Computed values

CdZn4Se5 (space group R3m), holes by HSE06+SOC => thermoelectric power at 300 K and a carrier density of 1e+18 cm⁻³ 434 μV K⁻¹, thermoelectric power at 300 K and a carrier density of 1e+19 cm⁻³ 238 μV K⁻¹, thermoelectric power at 300 K and a carrier density of 1e+20 cm⁻³ 72 μV K⁻¹, thermoelectric power at 300 K and a carrier density of 1e+21 cm⁻³ 29 μV K⁻¹
ordered In0.5Al0.5F2 (space group C2/c), free carriers (electrons) by r²SCAN+SOC => thermoelectric power at 300 K and a carrier density of 1e+18 cm⁻³ -623 μV K⁻¹, thermoelectric power at 300 K and a carrier density of 1e+19 cm⁻³ -424 μV K⁻¹, thermoelectric power at 300 K and a carrier density of 1e+20 cm⁻³ -226 μV K⁻¹, thermoelectric power at 300 K and a carrier density of 1e+21 cm⁻³ -49 μV K⁻¹
ordered CdTe0.25Se0.5S0.25 (space group I-42m), free carriers (electrons) by HSE06+SOC => thermoelectric power at 300 K and a carrier density of 1e+18 cm⁻³ -226 μV K⁻¹, thermoelectric power at 300 K and a carrier density of 1e+19 cm⁻³ -78 μV K⁻¹, thermoelectric power at 300 K and a carrier density of 1e+20 cm⁻³ -22 μV K⁻¹
Si3As4 (space group P-43m), p-type transport by HSE06+SOC => thermoelectric power at 300 K and a carrier density of 1e+18 cm⁻³ 628 μV K⁻¹, thermoelectric power at 300 K and a carrier density of 1e+19 cm⁻³ 430 μV K⁻¹, thermoelectric power at 300 K and a carrier density of 1e+20 cm⁻³ 235 μV K⁻¹, thermoelectric power at 300 K and a carrier density of 1e+21 cm⁻³ 68 μV K⁻¹
Bi2O2(SO3) (space group P1), p-type transport by HSE06+SOC => thermoelectric power at 300 K and a carrier density of 1e+18 cm⁻³ 511 μV K⁻¹, thermoelectric power at 300 K and a carrier density of 1e+19 cm⁻³ 315 μV K⁻¹, thermoelectric power at 300 K and a carrier density of 1e+20 cm⁻³ 137 μV K⁻¹, thermoelectric power at 300 K and a carrier density of 1e+21 cm⁻³ 44 μV K⁻¹
strontium telluride SrTe2 (space group I4/mcm), free carriers (electrons) by r²SCAN+SOC (remark: The undoped crystal's own electrons and holes change the coefficient by 10 μV/K or more up to 10¹⁸ per cm³ at 600 K and up to 10¹⁹ at 900 K, and the second set's often at heavier doping and lower temperature too. Those values hang on the gap, and on giving electrons and holes the same relaxation time. r2SCAN usually makes a gap too narrow. HSE06 gives these bands a gap of 0.84 eV) => thermoelectric power at 300 K and a carrier density of 1e+18 cm⁻³ -605 μV K⁻¹, thermoelectric power at 300 K and a carrier density of 1e+19 cm⁻³ -408 μV K⁻¹, thermoelectric power at 300 K and a carrier density of 1e+20 cm⁻³ -223 μV K⁻¹, thermoelectric power at 300 K and a carrier density of 1e+21 cm⁻³ -96 μV K⁻¹
LiScGeO4 (space group Pnma), electrons by HSE06+SOC => thermoelectric power at 300 K and a carrier density of 1e+18 cm⁻³ -420 μV K⁻¹, thermoelectric power at 300 K and a carrier density of 1e+19 cm⁻³ -228 μV K⁻¹, thermoelectric power at 300 K and a carrier density of 1e+20 cm⁻³ -77 μV K⁻¹
strontium oxide SrO2 (space group C2/c), p-type transport by HSE06+SOC => thermoelectric power at 300 K and a carrier density of 1e+18 cm⁻³ 767 μV K⁻¹, thermoelectric power at 300 K and a carrier density of 1e+19 cm⁻³ 569 μV K⁻¹, thermoelectric power at 300 K and a carrier density of 1e+20 cm⁻³ 372 μV K⁻¹, thermoelectric power at 300 K and a carrier density of 1e+21 cm⁻³ 184 μV K⁻¹
calcium ruthenium arsenide CaRu2As2 (space group I4/mmm), free carriers (electrons) by r²SCAN+SOC (remark: The undoped crystal's own electrons and holes change the coefficient by 10 μV/K or more up to 10²¹ per cm³ at 300 K, up to 10²¹ at 600 K and up to 10²¹ at 900 K, and the second set's often at heavier doping and lower temperature too. Those values hang on the overlap, and on giving electrons and holes the same relaxation time. r2SCAN can close a real gap. HSE06 gives these bands no gap) => thermoelectric power at 300 K and a carrier density of 1e+18 cm⁻³ -2 μV K⁻¹, thermoelectric power at 300 K and a carrier density of 1e+19 cm⁻³ -2 μV K⁻¹, thermoelectric power at 300 K and a carrier density of 1e+20 cm⁻³ -1 μV K⁻¹, thermoelectric power at 300 K and a carrier density of 1e+21 cm⁻³ -1 μV K⁻¹
bismuth zinc zirconium oxide Bi2ZnZrO6 (space group R3), free carriers (electrons) by r²SCAN+SOC => thermoelectric power at 300 K and a carrier density of 1e+18 cm⁻³ -560 μV K⁻¹, thermoelectric power at 300 K and a carrier density of 1e+19 cm⁻³ -363 μV K⁻¹, thermoelectric power at 300 K and a carrier density of 1e+20 cm⁻³ -177 μV K⁻¹, thermoelectric power at 300 K and a carrier density of 1e+21 cm⁻³ -50 μV K⁻¹
RbVO2(SO4)·3H2O (space group P21), p-type transport by HSE06+SOC (remark: The holes are so heavy that they may hop rather than move in bands, which the calculation assumes) => thermoelectric power at 300 K and a carrier density of 1e+18 cm⁻³ 795 μV K⁻¹, thermoelectric power at 300 K and a carrier density of 1e+19 cm⁻³ 596 μV K⁻¹, thermoelectric power at 300 K and a carrier density of 1e+20 cm⁻³ 398 μV K⁻¹, thermoelectric power at 300 K and a carrier density of 1e+21 cm⁻³ 198 μV K⁻¹
Al17O21N3 (space group P1), holes by r²SCAN+SOC (remark: The holes are so heavy that they may hop rather than move in bands, which the calculation assumes) => thermoelectric power at 300 K and a carrier density of 1e+18 cm⁻³ 738 μV K⁻¹, thermoelectric power at 300 K and a carrier density of 1e+19 cm⁻³ 539 μV K⁻¹, thermoelectric power at 300 K and a carrier density of 1e+20 cm⁻³ 341 μV K⁻¹, thermoelectric power at 300 K and a carrier density of 1e+21 cm⁻³ 137 μV K⁻¹